[PBEsol] Sr2Ge (distrontium germanide) [Pnma]: conventional cell volume = 390.5 Å³, number of formula units Z = 4
[r²SCAN] Ag2NbSbO6 [R3]: unit cell volume (hexagonal axes, Z = 3) = 411.0 Å³
[BLYP] Li(H2SeO3)(HSeO3) (lithium trihydrogen selenite) [Pc] (remark: it relaxed far from the starting structure): volume of the unit cell (24 atoms) = 323.8 Å³
[HSE06] Cu4SnBi [F-43m]: volume of the conventional unit cell (Z = 4) = 400.8 Å³
[r2SCAN+U] nickel iron oxide (Ni9Fe4O15) [P3]: conventional cell volume = 270.5 Å³, number of atoms in the cell = 28
[PBEsol] RhCo intermetallic [R-3m]: unit-cell volume (hexagonal axes, Z = 3) = 74.04 Å³
[PBEsol] Ta5Mo3 intermetallic [R32]: cell volume V (hexagonal axes) = 410.1 Å³, number of formula units Z = 3
[PBEsol] NbP (niobium monophosphide) [I41md]: unit cell volume (Z = 4) = 124.5 Å³